DFT results

Zn2CuRhBa4 [P-6m2] / r²SCAN+rVV10 / mean imaginary part of the interband dielectric function from 800 to 2500 nm: 29